DFT results

[AM05] α-MgH2 (P42/mnm): unit cell volume = 61.57 Å³, number of atoms in the cell = 6
[r2SCAN] Sc4RhPt3 (P4/mmm): volume of the unit cell = 139.5 Å³, number of atoms in the cell = 8
[PBEsol] LaZr₂Ir₂ (I4/mmm): conventional cell volume (Z = 2) = 222.2 Å³
[r2SCAN+rVV10] RbCd₄Bi₂As (R3̄m): cell volume (hexagonal axes, Z = 3) = 742.1 Å³
[r2SCAN] Rb₂Zn₃O₄ (C2/c): unit cell volume = 555.5 Å³, number of atoms in the cell = 36
[vdW-DF2] MgZrO₃ (P4mm): volume of the unit cell = 76.89 Å³, number of atoms in the cell = 5
[HSEsol] Ba₅Bi₂O₂ (Cc): unit cell volume (36 atoms) = 1255 Å³
[PBEsol] InB₃Al₄N₈ (R3m): unit cell volume (hexagonal axes, Z = 3) = 446.7 Å³, volume per atom = 9.306 Å³
[MACE-MPA-0 (machine-learned potential)] CdGa₂SiO₆ (R3): unit cell volume (hexagonal axes, 30 atoms) = 308.8 Å³
[SevenNet-l3i5 (machine-learned potential)] SrMg₄Al (P6̄m2): unit cell volume (12 atoms) = 321.7 Å³
[r2SCAN+rVV10] Th3P4-type La₃Se₄: unit cell volume (Z = 4) = 743.4 Å³
[r2SCAN] DyZnGa₂Ge₃ (P1): unit cell volume (14 atoms) = 311.4 Å³
[MACE-MPA-0 (machine-learned potential)] ZnHgSSe (P3m1): conventional cell volume = 101.4 Å³, number of formula units Z = 1
[MACE-MPA-0 (machine-learned potential)] MgZnO₂ (C2/m): volume of the unit cell = 237.7 Å³, number of formula units Z = 6, volume per atom = 9.904 Å³
[PBE] WMn₂B₄ (Immm): unit cell volume (14 atoms) = 119.6 Å³
[BLYP] D022 VNi₃: unit-cell volume (Z = 2) = 93.76 Å³
[PBE+D3] NaCl-type MgSe: conventional cell volume = 163.4 Å³, number of atoms in the cell = 8, volume per atom = 20.42 Å³
[r2SCAN] TlRu(PO4)2 (R-3): unit-cell volume (hexagonal axes) = 512.3 Å³, number of atoms in the cell = 36
[PET-OMAD-S (machine-learned potential)] SnPbGe₂ (P4̄m2): volume of the unit cell (Z = 1) = 120.4 Å³
[r2SCAN] Ba₂Ga₃Si (Fmmm): unit cell volume = 1337 Å³, number of atoms in the cell = 48
[BLYP] CuAlTe2 (P3m1): volume of the conventional unit cell (4 atoms) = 123.7 Å³
[r2SCAN] SnCd₄Se₅ (I4̄): unit cell volume = 610.8 Å³, number of formula units Z = 2
[HSE12s] Zr₆RuTeSe (P6̄): unit cell volume (9 atoms) = 184.6 Å³
[PET-OMat-S (machine-learned potential)] Cr₄AlSnC₂ (P6̄m2): cell volume V = 96.24 Å³, number of formula units Z = 1